Calculated properties

HSE06+D3 gives KInS₂ (#140) a cell volume V (16 atoms) of 381.1 Å³.
r2SCAN gives Y₄ZrCo₅ (#123) a cell volume V of 187.6 Å³ and a number of formula units Z of 1.
r2SCAN gives LaNi₂Si (#63) a cell volume V (16 atoms) of 274.9 Å³.
PBEsol predicts that TiCoSi (#62) has a cell volume V (12 atoms) of 151.3 Å³.